First-principles data

According to DFT (PBEsol), Ti3Ir2NiIn2Si (Ama2, #40) has an average volume per atom of 15.3 Å³ per atom.
According to DFT (PBEsol), TiSSe (Pnma, #62) has an average volume per atom of 20.0 Å³ per atom.
At the r²SCAN+rVV10 level, K2ReBrCl6 (P1, #1) shows an average volume per atom of 32.3 Å³ per atom.
According to r²SCAN+rVV10, As8Te9 (R-3m, #166) has an average volume per atom of 27.2 Å³ per atom.